cubic CsZn4Sb3 (space group P-43m, no. 215); DFT (r2SCAN); mass density 4.86 g cm⁻³; cohesive energy 1.90 eV per atom; DOS(EF) 0.186 per eV per atom
c-boron phosphide, +2.4% strain along [001], no Poisson relaxation; DFT (r2SCAN); directional harmonic mean hole mass ⟨1/mh*⟩⁻¹ 0.263 m_0; energy relative to the unstrained structure 7.351 meV atom⁻¹; uniaxial stress σ (positive in tension) 8.453 GPa